First-principles data

tetragonal V₂Fe₃ [#139] by r²SCAN -> g(EF) 0.60 per eV per atom
orthorhombic TlBr₂ [#52] by r2SCAN+rVV10 -> b-axis electron effective mass 0.58 m0, electron effective mass along the a axis 0.61 m0, electron effective mass along c 0.75 m0
ScNaSSe [R3m] by PBEsol -> lowest optical-branch frequency at the BZ center (negative for an imaginary mode) 91.63 cm⁻¹
cubic W₃Al [#223] by the bands' velocities (r2SCAN, with PBEsol's spin-orbit correction) -> r2SCAN plasma energy including any spin-orbit correction 4.59 eV
monoclinic ordered TaGa₁.₅Al₀.₅ [#12] by r²SCAN -> enthalpy of formation -0.18 eV per atom
tetragonal TaNb₆Ru [#139] by r²SCAN -> main component Vzz of the EFG tensor at Ta -13.3 ×10²¹ V/m², asymmetry parameter η of the Ta EFG tensor 0.00, magnitude of the Ta quadrupole coupling constant 1016 MHz, frequency of the uppermost Ta NQR line 218 MHz, main component Vzz of the EFG tensor at Ru 1.59 ×10²¹ V/m², asymmetry parameter η of the Ru EFG tensor 0.00
tetragonal ordered Zr₀.₅Ti₀.₅Mn [#123] by r²SCAN -> elastic stiffness C11 107 GPa, elastic stiffness C12 56.1 GPa, elastic stiffness C13 66.9 GPa, elastic stiffness C33 106 GPa, elastic stiffness C44 42.4 GPa, elastic stiffness C66 52.2 GPa
α-GeTe by r2SCAN's bands fitted to HSE06's (with spin-orbit coupling) -> HSE06+SOC band gap of the bands used (negative for band overlap) 0.61 eV
TlPbNpBr6 [Cc] by r2SCAN+rVV10 shifted to the HSE06 gap -> long-wavelength refractive index 2.04, high-frequency dielectric constant 4.16, refractive index at a wavelength of 589 nm 2.10, long-wavelength birefringence 0.106, birefringence Δn at 589 nm 0.124, Abbe coefficient 23
rhombohedral NpIBrF [#160] by r2SCAN+rVV10 -> Np 6d PDOS per atom integrated over occupied states 1.3, occupied Np 6d band centre relative to the VBM -4.03 eV, Np 5f PDOS per atom integrated over occupied states 4.2, occupied Np 5f band centre relative to the VBM -0.14 eV, I 5p PDOS per atom integrated over occupied states 5.2, occupied I 5p band centre relative to the VBM -2.16 eV
rhombohedral Sr₄Pt₂Au [#166] by r²SCAN -> wavelength of the dip in R(λ) 570 nm, reflectance at the dip 30 %
Hf4Mn3Ir [Pmmm] by r²SCAN -> m(Ir) 0.21 μ_B
orthorhombic SiC [#65], (001) plane strained biaxially by +1.6% by GFN1-xTB (tight binding) -> calculated band gap Eg 0.00 eV; vs experiment: unstrained SiC (phase not stated): band gap 2.3 eV (298 K, one of two polymorphs)
trigonal Y₂SiBr₂ [#164] by r2SCAN+rVV10 shifted to the HSE06 gap -> refractive index at 589 nm (E ⊥ c) 1.64, RI at 589 nm (along c) 3.13
monoclinic Sc₃In₃Ga₂N₈ [#12], neutral In-site vacancy (VIn) (site 2 of 2), relative to the pure elements, supercell of 48 atoms by PBEsol (remark: doubtful) -> formation energy E_f 4.06 eV
SnS [P4/nmm] by HSE06 (remark: doubtful: it includes the strain energy of another functional's geometry) -> enthalpy of formation -0.35 eV per atom; vs experiment: SnS (Pnma): formation enthalpy -100 kJ/mol (298 K)